Computed values

We ran r2SCAN on Zr₆NbIn [Pm3̄] and found that its volume of the unit cell is 177.6 Å³, its number of formula units Z is 1 and its volume per atom is 22.20 Å³.
We ran PW91 on 2H-CuGaO2 [P63/mmc] and found that its cell volume V is 91.44 Å³ and its number of formula units Z is 2.
We ran r2SCAN on ordered Sn₀.₁₈₇₅Si₀.₈₁₂₅ [R3m] and found that its volume of the unit cell (hexagonal axes) is 1085 Å³, its number of atoms in the cell is 48 and its volume per atom is 22.60 Å³.
When Li₆SiWS₈ [P4̄2m] is calculated with PBE, the conventional cell volume is 437.5 Å³ and the number of atoms in the cell is 16.